## orthorhombic CaRuO₄ in Pbcn
r²SCAN results
net moment: 0.00 μB/formula unit

## GaTiTaO6 in P42nm
r2SCANh results
net magnetic moment: 0.00 μB/formula unit